First-principles data

| compound | symmetry | system | functional | remark | surface energy [J/m2] |
|---|---|---|---|---|---|
| calcium tungsten nitride Ca2W2N5 | C2/m | (001) slab, 17.1 Å film | DFT-r2SCAN | - | 0.80 |
| MgLa2SiO6 | I4/m | (100) slab, 10.7 Å film | MACE-MPA-0 (machine-learned potential) | - | 0.99 |
| Fe2Co3Ga | P-3m1 | (0001) surface | DFT-r2SCAN | - | 2.63 |
| calcium nickel arsenide CaNiAs | P-6m2 | (0001) slab, top layer half a layer of Ca, then NiAs | DFT-r2SCAN | - | 1.26 |
| Bi12NiIn3O28 | P1 | (11-1) surface | DFT-r2SCAN | perhaps lowered by a distortion | 0.69 |
| Bi2AlSe2BrCl4 | P-1 | (010) slab, top layer half a layer of Br, then Cl | r²SCAN+rVV10 | - | 0.37 |
| molybdenum zinc indium fluoride MoZnInF6 | P312 | (11-20) slab, 5.5 Å film | DFT (LDA) | doubtful: it includes the strain energy of another functional's geometry | 0.71 |
| magnesium zinc selenide Mg3ZnSe4 | Pmn2_1 | (100) slab | DFT-r2SCAN | - | 0.47 |